| formula | space group | case | functional | remark | result | experiment |
|---|---|---|---|---|---|---|
| tetragonal RbFe₂Cl₂F₅ | I4/mmm, No. 139 | - | hybrid DFT (HSE06) | - | theoretical minimum vertical gap between the valence and conduction bands 3.36 eV | - |
| rock-salt TaC | Fm3̄m, No. 225 | 7.5 GPa | DFT-LDA | - | bulk modulus B0 391 GPa | TaC (rock salt, Fm-3m) at ambient pressure: bulk modulus = 283 GPa (single crystal, from measured single-crystal elastic constants) |
| rhombohedral PbZrO₃ | R3m, No. 160 | - | DFT-LDA | - | maximum longitudinal piezoelectric constant e33 3.93 C/m2; d33,max 35.1 pC/N; g33,max 64.3 mV m/N; maximum shear piezoelectric coefficient 78.1 pC/N; hydrostatic charge constant (dh) 8.1 pC/N; largest squared coupling factor of the longitudinal thickness mode 16.2 % | - |
| tetragonal SrLa₂S₂F₄ | I4/mmm, No. 139 | - | DFT (r2SCAN) | - | clamped-ion permittivity ε∞ computed with the r2SCAN functional 4.16 | - |
| Cs2MnPdF6 | Fm-3m | - | r²SCAN+U | - | density ρ 5.48 g/cc; E_hull (compound itself excluded from the hull) 65 meV atom⁻¹ | - |
| SrRuO4 | I41/a | - | DFT (PBE) | - | density ρ 4.62 g/cc; E_hull (compound itself excluded from the hull) -41 meV atom⁻¹; cohesive energy (E_coh) 5.12 eV atom⁻¹ | - |
| trigonal ordered InSe₀.₅S₀.₅ | P3̄m1, No. 164 | 2D sheet, number of layers: 1 | DFT-LDA | doubtful | valence band maximum below the vacuum level 6.42 eV | - |
| monoclinic PtNiO₄ | C2/m, No. 12 | (100) in-plane biaxial strain of -3% | rev-vdW-DF2 | - | strain energy per atom 25.14 meV atom⁻¹; average in-plane stress (tensile positive) -12.64 GPa | - |